Computed values

According to r2SCAN+U, Ba2Mn(PO4)2 (P21/c, no. 14) has a r.m.s. amplitude of vibration of barium parallel to the a axis at 298 K of 0.117 Å, a √⟨u_b²⟩ of Ba at 298 K of 0.107 Å, a root-mean-square displacement of barium along the c axis at 298 K of 0.095 Å, a r.m.s. amplitude of vibration of manganese parallel to the a axis at 298 K of 0.091 Å, a √⟨u_b²⟩ of Mn at 298 K of 0.110 Å and a root-mean-square displacement of manganese along the c axis at 298 K of 0.092 Å.

At the HSE level, CaY2OTe3 (Imm2, no. 44) shows a calculated band gap of 1.97 eV.

At the HSE level, SnMgSe2 (Pmc21, no. 26) (constrained to the PbMgSe2 lattice) shows an electron effective mass of 0.49 m0.

At the r²SCAN level, Ca2Cu2Sn (Cmmm, no. 65) (remark: doubtful: it relaxed to a cell whose proportions differ from the given one's by over 8%; without LO-TO splitting) shows a highest Γ-point phonon frequency of 202 cm⁻¹.

At the r2SCAN with HSE06 band edges level, GaAs(001) with a Na overlayer (remark: this method failed a lab check: a barrier's change between two contacts on one III–V crystal; this method failed a lab check: a barrier's change between two nitrides or other such compounds on Si or Ge) shows an n-SBH of 0.475 eV and a p-SBH of 0.751 eV.

According to DD-RSH-CAM, Nb_Li in trigonal LiNbO3 has a ZPL position for hole capture by a center of charge +3 of 4.36 eV, a lattice relaxation energy for hole capture by the +3 charge state of 1.33 eV, an average phonon energy for hole capture in charge state +3 of 79 meV, a lower-bound estimate of the Huang–Rhys parameter S for hole trapping in charge state +3 of 16.7, a crossing-point barrier for nonradiative multiphonon hole capture by the center in charge state +3 of 1.73 eV and a photoluminescence peak energy for radiative recombination of a valence-band hole with the defect in charge state +3 of 3.03 eV.

According to GGA-PBEsol, Ca3Ga2As4 (C2/c) (remark: doubtful) has an average high-frequency dielectric constant of 11.90 and a long-wavelength index of refraction (isotropic average) of 3.449.

At the r²SCAN level, BaAsO2Cl (Cmcm, no. 63) shows a calculated direct gap Eg^dir of 3.42 eV.

According to r²SCAN, Ti2RuPdSb2 (I-42d, no. 122) has a maximum thickness-shear-mode (TSM) coupling coefficient k² of 6.8 %, a maximum effective transverse piezoelectric stress constant of a clamped thin film of 1.30 C/m2 and a largest energy harvesting figure of merit e31,f²/ε of 6.2 GPa.

At the HSE level, Zr on Al's site next to interstitial H in wurtzite AlN (P63mc) shows a pairing energy for (Zr_Al-H_i)[2+] from Zr_Al[+] + H_i[+] (positive = bound) of -0.33 eV, a pairing energy for (Zr_Al-H_i)[0] from Zr_Al[+] + H_i[-] (positive = bound) of 1.32 eV and a pairing energy for (Zr_Al-H_i)[-] from Zr_Al[0] + H_i[-] (positive = bound) of 0.79 eV.

According to r2SCAN+U, Ba2LaMoO6 (P21/c, no. 14) has an electron DOS effective mass of 0.86 m0, a conduction band effective density of states Nc at room temperature of 2e+19 per cm³, an E(next same-spin CB) − E(lowest CB) of 0.00 eV, a ΔE from CBM to opposite-spin CBM of 0.48 eV, a mh of 5.3 m0 and a mh* (DOS) of 8.0 m0.

At the r²SCAN level, Cu2AuGaSe4 (I-42m, no. 121) shows a free-carrier plasma energy without interband screening of 3.26 eV, a lowest volume plasmon energy Ep of 1.91 eV, a width of the transparent region above the plasmon frequency of 0.49 eV, a solar-weighted absorptance of an optically thick sample of 55 %, a visible transmittance T_vis at a film thickness of 10 nm of 89 % and a hyperbolic window width of 0.00 eV.

According to GGA-PBEsol, Sr2NiCuP2 (P-6m2, no. 187) (remark: doubtful) has a c-axis resistivity due to electron-phonon scattering at room temperature of 1045 μΩ cm.

At the r2SCAN+rVV10 level, SrMg2BiSb (P3m1, no. 156) (temp. 300 K) shows a lattice contribution to the thermal conductivity parallel to a of 5.3 W m-1 K-1, a κL along b of 5.3 W m-1 K-1 and a phonon thermal conductivity parallel to c of 4.2 W m-1 K-1.

According to r²SCAN, Mg4B2S6O25 (P-3, no. 147) has a heat capacity per unit mass at constant volume and 298 K of 0.777 J/g·K.

According to HSE, MgScInS4 (Imma, no. 74) has a calculated band gap of 1.70 eV.

According to r2SCAN+rVV10, SnP2S6 (R3, no. 146) (temp. 300 K) has a median vg of heat-carrying phonons along the κ_max direction of 2.3 km s⁻¹ and a median phonon scattering time for heat-carrying modes in the direction of best heat conduction of 23 ps.

According to r²SCAN, Zn3InGa2 (C2/m, no. 12) has a partial DOS of Zn 3d states at EF per eV and Zn atom of 0.010, a partial DOS of In 5s states at EF per eV and In atom of 0.16, a partial DOS of In 5p states at EF per eV and In atom of 0.28, a partial DOS of Ga 4s states at EF per eV and Ga atom of 0.073 and a partial DOS of Ga 4p states at EF per eV and Ga atom of 0.40.

According to r2SCAN with HSE06 band edges, V_F in MgAu2F8 (P21/c, no. 14) (4e site (0.43, 0.7, 0.28)) has a zero-phonon energy for electron capture at a centre of charge +1 of 2.78 eV, a reorganization energy for electron capture by the q = +1 defect of 1.21 eV, a mean phonon energy ħω for electron capture at q = +1 of 41 meV, a classical ΔEb for nonradiative electron capture at charge +1 of 0.51 eV, a luminescence peak if a centre of charge +1 captures an electron radiatively of 1.57 eV and an emission linewidth at room temperature for electron capture by the +1 charge state of 0.64 eV.

According to r2SCAN+rVV10, neutral V_Zn in La6ZnSb2 (P-62m, no. 189) (zinc-rich environment) has a formation energy before geometry optimization of 1.69 eV.

At the r2SCAN+rVV10 level, C3H6BiN9O (P21/c, no. 14) shows a distance to the convex hull of 388 meV atom⁻¹, an atomization energy per atom of 4.20 eV/atom, a density of 2.92 g cm⁻³ and a formation energy per atom including spin-orbit coupling of 0.112 eV/atom.

At the dielectric-dependent PBE0 level, the CaO/InP insulator-semiconductor interface (remark: a learned potential made the glass; this method failed its lab check) shows a calculated band gap of the dielectric of 4.768 eV.

At the r²SCAN level, Sc4AuAl3 (P4/mmm) shows a formation energy of -0.56 eV/atom.

At the optB88-vdW level, the IrSi (010) surface (P21/c, no. 14) (20.5 Å thick film) shows an electronic density of states near the Fermi level (within about 0.2 eV) of 0.199 states/eV per atom.

At the r²SCAN level, the Ca3Ga2Ge4O14 (20-1) surface (C2, no. 5) (outermost layer O, subsurface Ca and O, from the bulk band edges) shows a surface ionization potential of 6.62 eV.

According to r2SCAN+rVV10, C8H24Ge2InP (P-1, no. 2) has an energy separation between the two highest valence bands of 0.23 eV.

At the HSE level, Zr3Si4C7 (R3m) shows a calculated minimum direct band gap of 1.522 eV and a hole conductivity effective mass (directional harmonic mean) of 1.721 m0.

According to r²SCAN, Pt6AuZn5 (Immm, no. 71) has a Fermi-level DOS including spin-orbit effects of 0.25 per eV per atom.

According to r2SCAN+rVV10, C22H18CuEr2N2O18 (P-1) has a shear modulus of 10.1 GPa, an E of 26.3 GPa, a transverse contraction ratio of 0.30, a density of 2.64 g cm⁻³, a hydrostatic bulk modulus of 18.5 GPa and an elastic anisotropy index Aᵁ of 2.8.

According to r²SCAN, VNiPt3 (C2/c, no. 15) has a ρλ product along the least favorable axis of 22.9 ×10⁻¹⁶ Ω m².

According to r²SCAN, MgFe6P4 (P-6m2, no. 187) has a density of electronic states at εF of 0.44 per eV per atom.

At the r²SCAN level, Sr2Pt3AlGe4 (P-4m2, no. 115) shows an avg. Bader charge (Sr) of 1.41 e, an avg. Bader charge (Pt) of -1.22 e, an avg. Bader charge (Al) of 1.54 e and an avg. Bader charge (Ge) of -0.17 e.